DFT results

r2SCAN meta-GGA run on Fe3ZnSb12 [R-3, No. 148] finished: total spin moment per formula unit = 0.00 μB
r2SCAN meta-GGA run on Hf4TiAl3C7 [P3m1] finished: magnetic moment = 0.00 μB/formula unit
LAK run on Sr2FeBiO6 [P4/mmm] (remark: another spin order may be lower) finished: total magnetic moment = 4.59 μB/formula unit
MS-B86bl run on U2SbAsSe2 [P2_1/m, No. 11] (remark: another spin order may be lower) finished: net magnetic moment = 5.06 μB per formula unit
r2SCAN+rVV10 run on Rb6Hg3PbSn2 [Cmcm] finished: net moment = 0.00 μB/formula unit
r2SCANh run on Zn7Mo6O24 [P-1, No. 2] finished: magnetic moment per formula unit = 0.00 μB
DFT (PBE) run on ZnHf(BO3)2 [R-3] finished: magnetic moment = 0.00 μB/formula unit
r2SCAN+U run on Y11CuW12O48 [C2/m, No. 12] (remark: the magnetic order is undecided) finished: magnetic moment = 4.00 μB per formula unit
r2SCAN meta-GGA run on Si40C39 [I-4] finished: total magnetic moment = 0.00 μB per formula unit
DFT (PBE) run on WIrB [Pnma] finished: magnetic moment = 0.00 μB/formula unit
r2SCAN meta-GGA run on YTiMnGe2 [I-4m2, No. 119] finished: net moment = 0.00 μB per formula unit
r2SCAN meta-GGA run on Ni2RhPd [I4/mmm] finished: magnetic moment = 3.07 μB/formula unit
rev-vdW-DF2 run on TiMoS [P4/nmm, No. 129] finished: magnetic moment per formula unit = 0.00 μB
r2SCAN+rVV10 run on SbNOF6 [R3] finished: total spin moment = 0.00 μB/formula unit
r2SCAN meta-GGA run on Bi2SnS4 [R-3m, No. 166] finished: total magnetic moment = 0.00 μB per formula unit
r2SCAN meta-GGA run on Au2Zr2MnF14 [C2/m] (remark: another spin order may be lower) finished: magnetic moment = 4.98 μB per formula unit
DFT (PBEsol) run on InTiAlP3 [P3m1] (remark: another spin order may be lower) finished: total spin moment per formula unit = 0.91 μB
HSE06 hybrid DFT run on zinc-blende boron nitride finished: net magnetic moment = 0.00 μB per formula unit
r2SCAN meta-GGA run on Ta2PtSn3 [I4/mmm, No. 139] finished: total spin moment = 0.00 μB per formula unit
HSE06 hybrid DFT run on Mg2OTe [Pmmn, No. 59] finished: total magnetic moment = 0.00 μB/formula unit
HSE06 hybrid DFT run on Ba3ZnON2 [P4/mmm, No. 123] finished: magnetic moment = 0.00 μB per formula unit
HSE06 hybrid DFT run on Cu3AsS4 [I-42m, No. 121] finished: net magnetic moment = 0.00 μB/formula unit
r2SCAN meta-GGA run on Li2PdO2 [Immm] finished: magnetic moment per formula unit = 0.00 μB
r2SCAN meta-GGA run on CoFe2Ni5 [Cmmm, No. 65] (remark: another spin order may be lower) finished: total spin moment per formula unit = 11.12 μB
HSE06 hybrid DFT run on Al2SbAs [I-42d, No. 122] finished: net magnetic moment per formula unit = 0.00 μB
r2SCAN meta-GGA run on Fe4SnSb12 [Im-3, No. 204] finished: total magnetic moment per formula unit = 0.00 μB
DFT (PBEsol) run on Ta4RuCo7 [P2/m, No. 10] (remark: another spin order may be lower) finished: net magnetic moment per formula unit = 2.07 μB
r2SCAN+U run on Ba6Co6O16F [Cm, No. 8] finished: net magnetic moment = 0.00 μB per formula unit
BEEF-vdW run on Sc2Pb [P4/nmm, No. 129] (remark: the magnetic order is undecided) finished: net magnetic moment per formula unit = 0.1 μB
r2SCAN meta-GGA run on LiSr2La2RuO8 [Imm2, No. 44] finished: net magnetic moment per formula unit = 0.00 μB
r2SCAN meta-GGA run on NpPd8 [I4/mmm] (remark: the magnetic order is undecided) finished: net moment = 0.00 μB per formula unit
r2SCAN meta-GGA run on SrCoF4 [Cmcm] (remark: another spin order may be lower) finished: net moment = 3.0 μB per formula unit